Computed values

DFT (r2SCAN) run on MgCdGeSe4 (Pnma, #62) finished: ε(0) = 12.6
DFT (r2SCAN) run on Mg3B2N4 (Ccce, #68) finished: V/N = 14.4 Å^3/atom
DFT (r2SCAN) run on Tl4PtS2Cl2 (Pbam, #55) finished: shear modulus G = 7 GPa, modulus of elasticity = 20 GPa
DFT (PBEsol) run on nordenskiöldine (CaB2SnO6) finished: incompressibility = 124 GPa
HSEsol run on sodium cadmium aluminum telluride (Na2CdAl2Te5) (C2, #5) finished: V/N = 33.7 Å^3/atom
r2SCAN+rVV10 run on K3SnTe3 (C2/m) finished: calculated E_gap = 1.54 eV
Boltzmann equation in PET-MAD, on a structure that the potential relaxed and DFT didn't run on magnesium aluminum titanium oxide (MgAl2TiO6) (R3, #146), temperature: 300 finished: average κ_L at 300 K (MLIP, BTE) = 12.71 W m-1 K-1, lattice thermal conductivity along the most conductive direction at 300 K from the Boltzmann transport equation with a machine-learned potential = 13.73 W m-1 K-1, min. principal κ_L (300 K, BTE, MLIP) = 10.68 W m-1 K-1, MLIP-based Boltzmann-transport lattice thermal conductivity anisotropy (highest/lowest direction) at 300 K = 1.28, Tr(κ_L)/3 of the isotope-pure crystal at 300 K from the phonon Boltzmann equation with an ML interatomic potential = 12.81 W m-1 K-1, average fractional linewidth Γ/ω at T = 300 K from the phonon BTE with an ML potential = 1.3 %
BEEF-vdW run on calcium indium arsenide (Ca3InAs3) (Cm, #8) finished: mass density = 4.05 g cm⁻³, N(E_F) = 0.00 per eV per atom